Calculated properties

Al$_{3}$In$_{2}$PAs$_{4}$ in Cm, (010) facet, 8.2 Å thick film
functional: HSE12
calculated band gap: 2.1 eV

C$_{13}$H$_{10}$ClFO$_{3}$S$_{2}$ in P-1
functional: r2SCAN+rVV10
calculated band gap: 2.7 eV